First-principles data

1. Ag2MgSnS4 (silver magnesium tin sulfide) (P-42m, tetragonal), vanadium substitutional on tin: r2SCAN with HSE06 band edges emission linewidth at 300 K for electron capture by the +1 charge state 0.31 eV